Calculated properties

r2SCAN meta-GGA run on YCo2Ga2 [I4/mmm], Lu dopant on an Y site, substituted fraction x = 1/5 finished: substitution energy = 0.2 eV
DFT (PBEsol) run on Al7P3AsSb3 [R3m], Si substituting for P (site 2 of 3), 1 in 9 (remark: doubtful: it relaxed to a cell whose proportions differ from the given one's by over 8%) finished: substitution energy = 1.7 eV
DFT (PBEsol) run on MgYbGa4 [P-6m2], Sr dopant on an Yb site, substituted fraction x = 1/6 finished: substitution energy = 0.6 eV
MACE-MPA-0+D3(BJ) (machine-learned potential) run on α-technetium trichloride, Ru dopant on a Tc site, substituted fraction x = 1/6 finished: substitution energy = 1.1 eV